First-principles data

Compound	Symmetry	Method	Distance to the next valence band [eV]
F₆LiNaTe	P4₂nm	r²SCAN	0.00
AlOF	P41212	r²SCAN	0.22
Ca2Cu2HfS5	C2/m	r²SCAN	0.10
F₂ORb₄	Pbam	r2SCAN+rVV10	0.00
Ba₃S₄Sr	Cmmm	r2SCAN+rVV10	0.00
La₂Rb₃SmTe₆	C2/m	r2SCAN+rVV10	0.00
orthorhombic Ag2SO4	Fddd	r²SCAN	0.00
Ag₂AtF·H₂O	P2₁	r2SCAN+rVV10	0.33